DFT results

According to r²SCAN, Ti<sub>3</sub>Mo<sub>2</sub>N<sub>5</sub> (No. 139) has a unit-cell volume of 195.5 Å³ and a number of atoms in the cell of 20.
At the LAK level, MgFBr (No. 194) shows a unit-cell volume (Z = 2) of 137.1 Å³.
At the PET-MAD-S 1.6 (machine-learned potential) level, Ru<sub>6</sub>La<sub>2</sub>SiGe<sub>3</sub> (No. 187) shows a unit-cell volume of 208.1 Å³, a number of formula units Z of 1 and a volume per atom of 17.34 Å³.
According to r²SCAN, Zn<sub>2</sub>MgS<sub>3</sub> (No. 9) has a unit-cell volume of 493.7 Å³, a number of formula units Z of 4 and a volume per atom of 20.57 Å³.
According to r²SCAN, Ti<sub>4</sub>O<sub>3</sub>N<sub>2</sub> (No. 12) has a unit-cell volume of 714.2 Å³, a number of formula units Z of 8 and a volume per atom of 9.920 Å³.
According to r²SCAN+U, Mn<sub>3</sub>Ni<sub>2</sub>F<sub>10</sub> (No. 12) has a unit-cell volume (Z = 2) of 361.8 Å³.
According to PBEsol, La3FeAl2O9 (P4/mmm) has a unit-cell volume of 163.6 Å³ and a number of formula units Z of 1.
At the PBEsol level, PdNiRh<sub>4</sub>Zr<sub>2</sub> (No. 65) shows a unit-cell volume of 234.7 Å³ and a number of formula units Z of 2.